First-principles data

## W₂Mo (space group Fmmm)
PET-MAD-S 1.6 (machine-learned potential) results
volume of the conventional unit cell (Z = 4): 190.7 Å³

## MoGe₂ (space group P6₂22)
DFT-r2SCAN results
volume of the conventional unit cell (9 atoms): 135.3 Å³

## Rb₂ZnGeSe₄ (space group P4₂/mcm)
BEEF-vdW results
volume of the conventional unit cell (Z = 2): 470.3 Å³

## YGaO2S (space group P4mm)
BEEF-vdW results
volume of the conventional unit cell: 79.85 Å³
number of formula units Z: 1
volume per atom: 15.97 Å³

## SrCa₇Ge₁₆O₄₀ (space group Cm)
r²SCANh results
volume of the conventional unit cell: 1388 Å³
number of atoms in the cell: 128
volume per atom: 10.84 Å³

## CoPdNi₂Si₂Ge₂ (space group Pm)
DFT-r2SCAN results
volume of the conventional unit cell: 105.7 Å³
number of formula units Z: 1

## TiOsP (space group P6̄2m)
DFT-PBEsol results
volume of the conventional unit cell (9 atoms): 122.8 Å³

## ZnHf₂O₅ (space group Cmcm)
DFT-PBEsol results
volume of the conventional unit cell: 422.1 Å³
number of formula units Z: 4

## Hf₂SiGeO₈ (space group I4̄m2)
DFT-PBEsol results
volume of the conventional unit cell: 266.4 Å³
number of formula units Z: 2

## Ra3GaN3 (space group Pnma)
DFT-r2SCAN results
volume of the conventional unit cell: 702.8 Å³
number of formula units Z: 4

## TlBiSe2 (space group R-3m)
SevenNet-l3i5 (machine-learned potential) results
volume of the conventional unit cell (hexagonal axes, Z = 3): 369.8 Å³

## La₂YLuO₆ (space group Pm)
MACE-MPA-0+D3(BJ) (machine-learned potential) results
volume of the conventional unit cell (Z = 1): 147.0 Å³
volume per atom: 14.70 Å³

## Pd₃NiGe₂Si₂ (space group Pm)
DFT-PBE results
volume of the conventional unit cell (8 atoms): 121.3 Å³
volume per atom: 15.17 Å³

## CaVAsO₆ (space group Cm)
PET-OMAD-S (machine-learned potential) results
volume of the conventional unit cell (18 atoms): 262.2 Å³

## MgC₂O₄ (space group P2₁/c)
DFT-r2SCAN results
volume of the conventional unit cell: 140.7 Å³
number of atoms in the cell: 14

## BaZnIn (space group P63/mmc)
DFT-r2SCAN results
volume of the conventional unit cell: 373.3 Å³
number of formula units Z: 4

## HgMg₂Zn₂STe₄ (space group P1)
DFT-r2SCAN results
volume of the conventional unit cell (20 atoms): 590.1 Å³

## AgInAsI (space group R3m)
DFT (LDA) results
volume of the conventional unit cell (hexagonal axes): 357.2 Å³
number of formula units Z: 3

## Ba₂ZrTiO₆ (space group P4/mmm)
DFT-r2SCAN results
volume of the conventional unit cell (10 atoms): 138.5 Å³

## TiNbN₂ (space group C2/m)
DFT-PBEsol results
volume of the conventional unit cell (16 atoms): 158.6 Å³

## MgNiO₂ (space group I4₁/amd)
OFR2 results
remark: not the ground state
volume of the conventional unit cell: 145.6 Å³
number of formula units Z: 4

## NdCoSi (space group P2₁3)
r²SCAN+rVV10 results
volume of the conventional unit cell: 225.5 Å³
number of atoms in the cell: 12
volume per atom: 18.79 Å³

## PdRu₆ (space group R3̄m)
DFT-r2SCAN results
volume of the conventional unit cell (hexagonal axes, 21 atoms): 288.4 Å³

## SrTa₂O₆ (space group P3̄1m)
r²SCAN+rVV10 results
volume of the conventional unit cell: 127.9 Å³
number of formula units Z: 1

## In₂Ga₂PAs₃ (space group R3m)
DFT-PBE results
volume of the conventional unit cell (hexagonal axes): 621.5 Å³
number of formula units Z: 3

## MgCdZn3S5 (space group R3m)
PET-MAD-S 1.6 (machine-learned potential) results
volume of the conventional unit cell (hexagonal axes, 30 atoms): 638.4 Å³
volume per atom: 21.28 Å³

## LiVO₂ (space group P6₃/mmc)
DFT-r2SCAN results
volume of the conventional unit cell (8 atoms): 64.57 Å³

## FeTaO₄ (space group Pnc2)
r²SCAN+U results
volume of the conventional unit cell: 131.3 Å³
number of formula units Z: 2

## cubic Na₂MoO₄
r²SCAN+rVV10 results
volume of the conventional unit cell: 733.0 Å³
number of atoms in the cell: 56

## TaO2(ClO2) (space group P21)
DFT-r2SCAN results
volume of the conventional unit cell (12 atoms): 179.6 Å³
volume per atom: 14.97 Å³

## Nb₃GeC₂ (space group P6₃/mmc)
DFT-r2SCAN results
volume of the conventional unit cell (Z = 2): 159.4 Å³

## Sc₄SbTeSeS (space group P2/m)
DFT-r2SCAN results
volume of the conventional unit cell: 176.5 Å³
number of formula units Z: 1
volume per atom: 22.07 Å³